Simulation summary

Crystal & Symmetry & Method & Remark & Result \\
\hline
RhMn2B2 & Cmmm, #65 & vdW-DF-cx & another spin order may be lower & net moment per formula unit 5.53 μB \\
Pt6MnSc & P4/mmm, #123 & r²SCAN & - & total spin moment per formula unit 4.62 μB \\
Cs2Fe2Ta4O13 & C2/m & PBE+U & another spin order may be lower & total spin moment 8.00 μB per formula unit \\
CoAg & Pm-3m & SCAN & another spin order may be lower & magnetic moment per formula unit 2.02 μB \\
Pt2YSi & Pnma, #62 & r²SCAN & - & magnetic moment per formula unit 0.00 μB \\
ZrHf2N4 & Fd-3m, #227 & r²SCAN & - & total spin moment 0.00 μB/formula unit \\
CoPtSi & F-43m & r²SCAN & - & total magnetic moment 0.00 μB/formula unit \\
Heusler Rh2MnSn & Fm-3m & r2SCANh & - & net magnetic moment 5.10 μB/formula unit \\
FeCo5Al4 & P4/mmm & r²SCAN & - & total magnetic moment per formula unit 5.61 μB \\
ZrAgCsTe3 & P2_1/m, #11 & r2SCAN+rVV10 & - & net magnetisation per formula unit 0.00 μ_B \\
CuYSi & P6_3/mmc, #194 & PBEsol & - & total magnetic moment per formula unit 0.00 μB \\
NpSbTe & P4/nmm & MVS & other calculations of this phase find no net moment & net moment per formula unit 3.94 μB \\
MnZn3 & Pm-3m & LAK & not the ground state & net magnetic moment 3.44 μB/formula unit \\
Ga2Ca6NF & Fm-3m, #225 & r²SCAN & - & total magnetic moment 0.62 μB per formula unit \\
Hg3MgS4 & P-43m, #215 & HSEsol & - & net magnetic moment 0.00 μB/formula unit \\
CuCo3 & R-3m, #166 & HISS & other calculations of this phase find no net moment & magnetic moment 5.38 μB/formula unit \\